formula; space group; method; interfacial adhesion work W_adh with Ag(111) at the r²SCAN+rVV10 level [J/m2]; interfacial energy γ with the silver (111) surface calculated using r2SCAN+rVV10 [J/m2]; wetting ratio W_ad/2γ with Ag(111) (r²SCAN+rVV10)
magnesium carbodiimide; R-3m, rhombohedral; r²SCAN+rVV10; 0.58; 1.28; 0.25